DFT results

formula & space group & method & direct absorption onset at α = 1 μm⁻¹ [eV] & theoretical onset energy in excess of the band gap E_g [eV] & direct absorption onset at α = 10 μm⁻¹ [eV] & direct-transition absorption coefficient α(589 nm) [per μm] & theoretical maximum power conversion efficiency of a 0.5 μm thick solar cell from direct absorption [%] \\
\hline
orthorhombic O3Te & Pnma & r²SCAN shifted to the HSE06 gap & 3.41 & 0.54 & 3.80 & 0.00 & 1.9 \\